First-principles data

| crystal | space group | case | functional | remark | result |
|---|---|---|---|---|---|
| AuSn₄Sr₂Zn₃ | P4̄m2 | - | r2SCAN meta-GGA | - | absorption of a small sphere in water (400 to 700 nm) 13 μm²/μm³; absorption of a small sphere in water (700 to 1350 nm) 6.5 μm²/μm³ |
| Fe₄Li₈O₁₁ | P1 | - | r2SCAN+U | - | nearest neighbours (Fe–O) 1.85 Å; nearest neighbours (Li–O) 1.93 Å |
| Ce2Sc2Si2C | I4/mmm | - | r2SCAN meta-GGA | - | resistivity times mean free path along worst axis 130 ×10⁻¹⁶ Ω m²; spin polarisation of current 15 % |
| Br₄Cl₂K₂Ru | C2/m | - | r2SCAN+rVV10 shifted to the HSE06 gap | - | refractive index at long wavelengths 2.08; electronic permittivity 4.35; refractive index at 589 nm 2.28; birefringence at long wavelengths 0.037; birefringence at 589 nm 0.138; onset of direct absorption at 1 per μm 2.56 eV |
| Br₄Cs₃Fr | Cmmm | - | r2SCAN+D3(BJ)-ATM | without LO-TO splitting | highest zone-center phonon frequency 86 cm⁻¹ |
| CGa₆V₁₀ | P3̄1m | - | r2SCAN meta-GGA | - | states at the Fermi level 0.63 per eV per atom |
| C30H26N12S2 | P-1 | - | HSE06 hybrid DFT | - | theoretical band gap 1.16 eV |
| AlAuTa | P6₃/mmc | - | SevenNet-l3i5 (machine-learned potential) | - | lowest optical phonon at the zone centre (negative if imaginary) 51.38 cm⁻¹ |
| FeNiAl2 | P4/mmm | - | r2SCAN meta-GGA | - | largest spin moment within a sphere 1.75 μB |
| Zr3MnB7 | Cmcm | - | r2SCAN meta-GGA | - | site moments (Mn) 1.81 μB |
| MoAu | P21/m | - | r2SCAN+SOC | - | mean Fermi velocity 6.084 10⁵ m/s |
| Y₂.₆₆₇Gd₀.₃₃₃GaO₆ | Cmc2₁ | random solid solution | r2SCAN meta-GGA | - | formation energy -3.44 eV per atom |